Simulation summary

| formula | space group | system | method | remark | result | measured |
|---|---|---|---|---|---|---|
| KAgF4 | I4/mcm | (100) surface, ending in 2 F over KAg, from the bulk band edges | DFT-r2SCAN | - | conduction band minimum below the vacuum level 6.3 eV | - |
| Al2Te3 | Cc | - | r2SCAN+rVV10 | - | E_hull 0.0 meV atom⁻¹; crystal binding energy relative to isolated atoms 3.53 eV atom⁻¹; ρ 4.57 g/cc; SOC-corrected formation energy -0.516 eV atom⁻¹ | Al2Te3 (phase not stated): cohesive energy 3.36 eV per atom (heats of formation), density 4.5 g/cm³ (300 K), formation enthalpy -0.676 eV/atom (298 K, combustion microbomb calorimetry) |
| cubic terbium stannate (Tb2Sn2O7) | Fd-3m | temp. 600 K | DFT-r2SCAN | - | phonon frequency at 50% of cumulative κ_lat (grain size 100 nm) 54 cm⁻¹; phonon frequency at 90% of cumulative κ_lat (grain size 100 nm) 352 cm⁻¹ | - |
| trigonal NaFeO6Cl | P312 | - | AM05 | - | maximum local spin moment 1.601 μ_B | - |
| tetragonal Mg3Ag2P2Te | P4/mmm | - | DFT-r2SCAN | - | ρ 4.987 g/cc; nearest-neighbor distance averaged over all atoms 2.804 Å; a 4.024 Å; lattice constant c 9.831 Å; average of the 6 shortest interatomic distances from the Te site 2.823 Å | - |
| tetragonal intermetallic Hf3Ta5V4 | I4mm | - | DFT-r2SCAN | - | E_form 0.1 eV atom⁻¹ | - |
| CdH3SI3 | Pm | - | r2SCAN with spin–orbit coupling | - | spin splitting of the valence band 0.00 meV; conduction-band spin splitting 10 meV; conduction band spin splitting parameter αc 0.37 eV Å | - |
| marcasite-type iron diphosphide | - | p-type transport | r2SCAN with spin–orbit coupling | The undoped crystal's own electrons and holes change the coefficient by 10 μV/K or more up to 10¹⁹ per cm³ at 600 K and up to 10²⁰ at 900 K, and the second set's often at heavier doping and lower temperature too. Those values, of which some even have their sign reversed, hang on the gap, and on giving electrons and holes the same relaxation time. r2SCAN usually makes a gap too narrow. HSE06 gives these bands a gap of 1.54 eV | thermoelectric power (TEP) at 900 K with doping of 1e+18 per cubic centimetre -168 μV/K; thermoelectric power (TEP) at 900 K with doping of 1e+19 per cubic centimetre -48 μV/K; thermoelectric power (TEP) at 900 K with doping of 1e+20 per cubic centimetre 426 μV/K; thermoelectric power (TEP) at 900 K with doping of 1e+21 per cubic centimetre 303 μV/K | - |
| cubic yttrium niobate (YNbO4) | F-43m | - | SevenNet-0 (machine-learned potential) | - | E_form -2.9 eV atom⁻¹ | - |
| monoclinic YScGe2O7 | C2 | -0.8% biaxial strain parallel to (001) | DFT-PBEsol | without LO-TO splitting | highest optical phonon frequency at Γ 888 cm⁻¹ | - |
| monoclinic francium magnesium sulfide Fr2Mg2S3 | C2/m | - | DFT-HSE06 | - | calculated bandgap 3.1 eV | - |
| orthorhombic cadmium zinc selenide CdZn3Se4 | Amm2 | temp. 300 K | r2SCAN+rVV10 | - | lattice thermal conductivity along the a axis within a single 100 nm grain 4.5 W m⁻¹ K⁻¹; lattice thermal conductivity along the b axis within a single 100 nm grain 3.5 W m⁻¹ K⁻¹; lattice thermal conductivity along the c axis within a single 100 nm grain 3.4 W m⁻¹ K⁻¹ | - |